Calculated properties

MnLa3SrLiO8 (Amm2) was studied in r²SCAN+U, where its energy above hull (E_hull) equals 5 meV per atom and its calculated density equals 6.30 g/cm³.
Within r²SCAN+U+rVV10, CrZn2CsI8 (R-3) is found to have an energy above hull (E_hull) of 55 meV per atom, a calculated density of 4.99 g/cm³ and a formation energy with SOC of -0.771 eV per atom.
La3GaTe6 (Cmc21) was studied in r²SCAN+rVV10, where its energy above hull (E_hull) equals 52 meV per atom, its cohesion energy equals 4.54 eV per atom, its calculated density equals 5.81 g/cm³ and its formation energy with SOC equals -1.462 eV per atom.
Within r²SCAN+U, K4Fe4P5O20 (Cc) is found to have an energy above hull (E_hull) of 0.0 meV per atom and a calculated density of 3.14 g/cm³.